Calculations on ZnNiSnF6 (P312) with r2SCAN+U yield a shear modulus of 23.5 GPa, a Young's modulus of 64.2 GPa, a Poisson ratio of 0.36, a density of 4.75 g/cm³, a hydrostatic bulk modulus of 76.4 GPa and a universal anisotropy index of 1.1.
Calculations on Sc2MgTiB4N2 (P2/m) with r²SCAN yield a shear modulus of 169 GPa and a Young's modulus of 395 GPa.
With r²SCAN, we obtain for Mg8IrPd2 (Immm) a shear modulus of 32.0 GPa, a Young's modulus of 83.9 GPa, a Poisson ratio of 0.31, a density of 5.02 g/cm³, a hydrostatic bulk modulus of 73.7 GPa and a universal anisotropy index of 1.0.
With r²SCAN, we obtain for MgWO4 (C2/m) a shear modulus of 28 GPa and a Young's modulus of 76 GPa.
With r²SCAN, we obtain for Sn19Ge4 (I-43m) a shear modulus of 24 GPa and a Young's modulus of 61 GPa.
With r2SCAN+rVV10, we obtain for RbSbS2 (P-1) a shear modulus of 12.0 GPa, a Young's modulus of 30.3 GPa, a Poisson ratio of 0.27, a density of 3.85 g/cm³, a hydrostatic bulk modulus of 21.0 GPa and a universal anisotropy index of 0.90.
Calculations on ScZrTa4C4 (R-3m) with r²SCAN yield a shear modulus of 164 GPa and a Young's modulus of 398 GPa.
Calculations on ScHf2Fe4Si4 (C2/m) with r²SCAN yield a shear modulus of 101 GPa, a Young's modulus of 247 GPa, a Poisson ratio of 0.22, a density of 7.63 g/cm³, a hydrostatic bulk modulus of 146 GPa and a universal anisotropy index of 0.15.
Calculations on Sc3S2 (R-3c) with r²SCAN yield a shear modulus of 29.3 GPa, a Young's modulus of 79.5 GPa, a Poisson ratio of 0.36, a density of 3.32 g/cm³, a hydrostatic bulk modulus of 91.6 GPa and a universal anisotropy index of 2.2.
With r²SCAN, we obtain for Ca2LaTaO6 (P21) a shear modulus of 66 GPa and a Young's modulus of 171 GPa.
With r2SCAN+U, we obtain for CoB2O4 (Cc) a shear modulus of 104 GPa and a Young's modulus of 261 GPa.
With r2SCAN+rVV10, we obtain for C5H9N3 (P2_1/c) a shear modulus of 9.3 GPa, a Young's modulus of 23.2 GPa, a Poisson ratio of 0.25, a density of 1.48 g/cm³, a hydrostatic bulk modulus of 14.8 GPa and a universal anisotropy index of 2.0.
Calculations on Ti8C3O3N (R-3m) with r²SCAN yield a shear modulus of 127 GPa, a Young's modulus of 321 GPa, a Poisson ratio of 0.26, a density of 5.08 g/cm³, a hydrostatic bulk modulus of 222 GPa and a universal anisotropy index of 0.04.
Calculations on Sr12Al14O32Te (I-4) with r²SCAN yield a shear modulus of 52 GPa and a Young's modulus of 132 GPa.
With r2SCAN+rVV10, we obtain for C8H16Cl2S2Se (C2/c) a shear modulus of 7.0 GPa, a Young's modulus of 17.9 GPa, a Poisson ratio of 0.28, a density of 1.83 g/cm³, a hydrostatic bulk modulus of 13.7 GPa and a universal anisotropy index of 0.71.
With r2SCAN+U, we obtain for Zn2CoWO6 (R3) a shear modulus of 66.4 GPa, a Young's modulus of 175 GPa, a Poisson ratio of 0.32, a density of 7.26 g/cm³, a hydrostatic bulk modulus of 163 GPa and a universal anisotropy index of 0.19.